First-principles data

Calculations on CaTi5O11 (P21/c) with r2SCAN yield a volume of the conventional unit cell (68 atoms) of 788.8 Å³.
With r2SCAN, we obtain for FeMn5Pt6 (C2/m) (remark: not the ground state) a unit cell volume (Z = 2) of 361.8 Å³.
Calculations on YSi3 (P-6m2) with r2SCAN yield a unit cell volume of 160.7 Å³, a number of formula units Z of 2 and a volume per atom of 20.09 Å³.
With LDA, we obtain for Al2AsGaP2 (P3m1) a volume of the unit cell (6 atoms) of 124.6 Å³.
With r²SCAN+rVV10, we obtain for I8In6Sn (R-3) a unit cell volume (hexagonal axes, Z = 3) of 1827 Å³.
With optB88-vdW, we obtain for Ge3O4 (P2_1/c) a cell volume V (14 atoms) of 193.2 Å³ and a volume per atom of 13.80 Å³.
With r2SCAN, we obtain for Cd2HgMg2SeTe4 (Cm) a volume of the conventional unit cell (20 atoms) of 666.5 Å³.
Calculations on CdMgSSe (Pc) with PBEsol yield a unit cell volume of 195.1 Å³ and a number of atoms in the cell of 8.